Simulation summary

According to PBE+D3(BJ), ScB$_{3}$N$_{4}$ in Pmm2, orthorhombic has a conventional cell volume of 80.02 Å³ and a number of formula units Z of 1.